{"formula": "K2PdF4", "sg": "C2/m", "xc": "r2SCAN", "mean on-site force constant Φii of K [N/m]": 47, "mean on-site force constant Φii of Pd [N/m]": 394, "mean on-site force constant Φii of F [N/m]": 110}
{"formula": "Ag2Zn2F7", "sg": "P-1", "xc": "HSE06", "magnitude of the largest Ag magnetic moment within atomic spheres [μ_B]": 0.32, "magnitude of the largest F magnetic moment within atomic spheres [μ_B]": 0.13}
{"formula": "strontium orthogermanate", "sg": "Fddd, no. 70", "case": "-0.8% [100] uniaxial strain", "xc": "r2SCAN", "conduction-band effective mass [m₀]": 0.41}
{"formula": "yttrium tungstate", "sg": "P-1, no. 2", "xc": "r2SCAN, from the elastic constants", "polycrystalline P-wave velocity VP [km s⁻¹]": 4.14, "transverse elastic wave velocity vt of the polycrystalline material [km s⁻¹]": 2.26, "Debye characteristic temperature from elastic data [K]": 308}
{"formula": "NiO", "sg": "I4/mmm", "xc": "LAK", "largest local magnetic moment (spin contribution) [μ_B]": 1.713, "measured": "NiO (rock salt, Fm-3m): ordered moment = 2 μB (for Ni)"}
{"formula": "CsKS₂SiTe", "sg": "C2/m, no. 12", "xc": "r2SCAN+rVV10", "energy separation ΔE to the next valence band [eV]": 0.22}
{"formula": "Sc2AgAu", "sg": "P4/mmm", "xc": "r2SCAN", "ωp [eV]": 5.19, "rms band velocity at the Fermi level [×10⁵ m/s]": 5.54, "λ × ρ0 [×10⁻¹⁶ Ω m²]": 10.5, "minimum plasma energy ħω_p [eV]": 5.08, "maximum plasma energy ħω_p [eV]": 5.40, "resistivity–mean free path product along the best axis [×10⁻¹⁶ Ω m²]": 9.79}
{"formula": "CuP3O8", "sg": "C2/m", "case": "electrons", "xc": "HSE06 + SOC", "thermoelectric power at 300 K and a carrier density of 1e+18 cm⁻³ [μV K⁻¹]": -440, "thermoelectric power at 300 K and a carrier density of 1e+19 cm⁻³ [μV K⁻¹]": -247, "thermoelectric power at 300 K and a carrier density of 1e+20 cm⁻³ [μV K⁻¹]": -89, "thermoelectric power at 300 K and a carrier density of 1e+21 cm⁻³ [μV K⁻¹]": -43}
{"formula": "AgGa₃Mg", "sg": "P2₁/m, no. 11", "xc": "r2SCAN", "spectral extent of optical hyperbolicity [eV]": 0.00, "⟨ε2^inter⟩ (800–2500 nm)": 73}
{"formula": "AgGaS2", "sg": "Amm2", "case": "on the lattice of AgInS2", "xc": "PBEsol", "calculated energy gap [eV]": 0.00, "measured": "unstrained AgGaS2 (I-42d): band gap = 2.56 eV"}
{"formula": "Be₄Fe₃O₂₄Si₆Zn₅", "sg": "P1, no. 1", "xc": "r2SCAN+U", "average linear thermal expansion coefficient at 300 K from r2SCAN+U in the full quasi-harmonic approximation [10⁻⁶/K]": 2.2, "fraction of the positive contribution to thermal expansion canceled by modes with negative Grüneisen parameters at 300 K (r2SCAN+U) [%]": 32, "thermoelastic relaxation strength at 300 K (r2SCAN+U) [parts per thousand]": 0.73}
{"formula": "Cu₄Mo", "sg": "I4/mmm, no. 139", "case": "(110) facet, 5.4 Å slab", "xc": "HSE06", "calculated energy gap [eV]": 0.00}